{"compound": "CsRb2BiBr6", "space_group": "P2_1/c", "method": "r2SCAN+rVV10", "volume of the conventional unit cell (20 atoms) [Å³]": 798.4}
{"compound": "Rb2PoCl6", "space_group": "Fm-3m", "method": "r2SCAN+rVV10", "volume of the conventional unit cell (36 atoms) [Å³]": 1077, "volume per atom [Å³]": 29.93}
{"compound": "Sr8Rh5", "space_group": "Pm-3m", "method": "r²SCAN", "volume of the conventional unit cell [Å³]": 381.4, "number of atoms in the cell": 13}
{"compound": "Sr2Nb2O7", "space_group": "Cmcm", "method": "r²SCAN", "volume of the conventional unit cell (Z = 4) [Å³]": 615.6, "volume per atom [Å³]": 13.99}
{"compound": "CeSb", "space_group": "Fm-3m", "method": "r²SCAN", "volume of the conventional unit cell [Å³]": 273.3, "number of formula units Z": 4, "volume per atom [Å³]": 34.16}
{"compound": "ZrWCSi", "space_group": "R3m", "method": "PBEsol", "volume of the conventional unit cell (hexagonal axes) [Å³]": 171.2, "number of formula units Z": 3}
{"compound": "Ga3AlO6", "space_group": "R-3", "method": "r²SCAN", "volume of the conventional unit cell (hexagonal axes, 60 atoms) [Å³]": 576.7}
{"compound": "CuZr", "space_group": "Pm-3m", "method": "r²SCAN", "volume of the conventional unit cell (Z = 1) [Å³]": 34.73}
{"compound": "Pt2Re2SeTe7", "space_group": "P3m1", "method": "r2SCAN+rVV10", "volume of the conventional unit cell [Å³]": 303.7, "number of formula units Z": 1, "volume per atom [Å³]": 25.31}
{"compound": "Cu8Al7VO16", "space_group": "R-3m", "method": "B3LYP", "volume of the conventional unit cell (hexagonal axes) [Å³]": 999.4, "number of formula units Z": 3}
{"compound": "CsNiCl3-type CsCdBr3", "method": "PET-MAD-S 1.6 (machine-learned potential)", "volume of the conventional unit cell (Z = 2) [Å³]": 350.7}
{"compound": "CaBe2N2", "space_group": "P-3m1", "method": "r²SCAN", "volume of the conventional unit cell [Å³]": 45.50, "number of atoms in the cell": 5, "volume per atom [Å³]": 9.100}